Calculated properties

With DFT-r2SCAN, we obtain for Mg3Pt4Ga (I4/mmm) a convex hull distance ΔE_hull of 0.0 meV per atom, a cohesive energy per atom of 4.71 eV/atom, a DOS at the Fermi level of 0.19 per eV per atom, an unenhanced Sommerfeld coefficient γ of 3.52 mJ/(mol K²), a crystallographic density D_x of 12.61 g/cm3 and a ΔH_f (incl. SOC) of -0.838 eV/atom.
Calculations on Ba2Pd6AgB (R-3m) with DFT-r2SCAN yield a convex hull distance ΔE_hull of 40 meV per atom, a cohesive energy per atom of 4.25 eV/atom, a DOS at the Fermi level of 0.22 per eV per atom, an unenhanced Sommerfeld coefficient γ of 5.2 mJ/(mol K²) and a crystallographic density D_x of 8.50 g/cm3.
Calculations on Y2Zn2Ga (C2/m) with DFT-r2SCAN yield a convex hull distance ΔE_hull of 53 meV per atom, a cohesive energy per atom of 3.33 eV/atom, a DOS at the Fermi level of 0.69 per eV per atom, an unenhanced Sommerfeld coefficient γ of 8.10 mJ/(mol K²) and a crystallographic density D_x of 5.89 g/cm3.
Calculations on GdCoAl5 (P4/mmm) with DFT-r2SCAN yield a convex hull distance ΔE_hull of 21 meV per atom, a cohesive energy per atom of 4.25 eV/atom, a DOS at the Fermi level of 0.24 per eV per atom, an unenhanced Sommerfeld coefficient γ of 4.06 mJ/(mol K²) and a crystallographic density D_x of 4.85 g/cm3.